First-principles data

HSE06 hybrid DFT predicts that interstitial H in La(CN2)Cl (space group P21/m) has a (+/-) thermodynamic transition level above the valence band edge of 3.07 eV and a (+/-) thermodynamic transition level below the conduction band edge of 1.59 eV.
r2SCAN with HSE06 band edges predicts that vanadium substituting for Zn in YZnPO (space group R$\bar{3}$m, rhombohedral) has a (-/2-) thermodynamic transition level above the valence band edge of 1.80 eV and a (-/2-) thermodynamic transition level below the conduction band edge of 0.24 eV.
DFT-LDA predicts that TiPb$_2$S$_3$Se$_3$ (space group P3m1, trigonal) has an electronic DOS in a window of about ±0.2 eV centered on the Fermi energy of 0.277 states/eV per atom.
r2SCAN meta-GGA predicts that MgB$_{12}$H$_9$(0001) (space group P$\bar{3}$m1, trigonal) has a surface IP of 4.42 eV.